Simulation summary

With DFT-PBEsol, we obtain for orthorhombic Sc6CrIr5 (space group Immm) a density of states within about 0.4 eV of the Fermi level of 0.519 states/eV per atom, a spin polarisation near the Fermi level of -28.82 % and a largest spin moment on one atom of 2.942 μB.
Calculations on monoclinic NbMoCo (space group Cm) (under 5 GPa) with DFT-PBEsol yield a density of states within about 0.4 eV of the Fermi level of 1.012 states/eV per atom.
Calculations on cubic RuIr7 (space group Fm-3m) with OFR2 yield a density of states within about 0.4 eV of the Fermi level of 0.960 states/eV per atom.
Calculations on the Pb_W defect in tetragonal WGe2 (space group I4/mmm) (dopant: Pb, 20%) with rev-vdW-DF2 yield a density of states within about 0.4 eV of the Fermi level of 0.403 states/eV per atom.
With DFT-PBEsol, we obtain for La2NiSn (space group Pnma) a density of states within about 0.4 eV of the Fermi level of 0.826 states/eV per atom, a shear modulus (Hill average) of 23.87 GPa, a Young's modulus (Hill average) of 62.84 GPa, a Poisson's ratio (Hill average) of 0.316, a longitudinal speed of sound in a polycrystal of 3.552 km/s and a transverse speed of sound in a polycrystal of 1.841 km/s.
Calculations on a neutral Si interstitial in La2Ni3ZnSi4 (space group P-4m2) (30-atom cell) with DFT-HSE06 yield a density of states within about 0.4 eV of the Fermi level of 0.261 states/eV per atom.
With DFT-r2SCAN, we obtain for Fe2CoNi3 (space group Cmmm) a density of states within about 0.4 eV of the Fermi level of 0.555 states/eV per atom, a spin polarisation near the Fermi level of -53.56 % and a largest spin moment on one atom of 3.055 μB.
With DFT-PBEsol, we obtain for the In_Sc^{0} defect in trigonal Sc3Ru2In3 (space group P31m) (24-site supercell) a density of states within about 0.4 eV of the Fermi level of 0.678 states/eV per atom.